crystal	space group	method	net magnetic moment [μB/atom]
Gd2SnS2I4	C2/m	r2SCAN+rVV10	0.0
Sr4Cu4Cd	P-3m1	r2SCAN meta-GGA	0.0